Computed values

iron(II) oxide (FeO) (No. 15) by r2SCAN+U and HSE06 -> highest polar LO phonon frequency 601 cm-1; vs experimental value: FeO (rocksalt, Fm-3m): zone-centre LO phonon = 16 THz (nonstoichiometric Fe1-xO, infrared)
ErSCl (No. 59) by r2SCAN and r2SCAN+rVV10 -> highest polar LO phonon frequency 358 cm-1
Ge2TeSe (Pmc21) by r2SCAN and r2SCAN+rVV10 -> highest polar LO phonon frequency 205 cm-1
vanadium(II) bromide (VBr2) (No. 164) by r2SCAN+U+rVV10 and HSE06 -> highest polar LO phonon frequency 268 cm-1
NaCl-type calcium selenide by r2SCAN and r2SCAN+rVV10 -> highest polar LO phonon frequency 269 cm-1; vs experimental value: zone-centre LO phonon = 220 cm⁻¹
cesium telluride (Cs2Te) (No. 62) by r2SCAN and r2SCAN+rVV10 -> highest polar LO phonon frequency 112 cm-1
rhombohedral cesium lead fluoride by r²SCAN -> highest polar LO phonon frequency 349 cm-1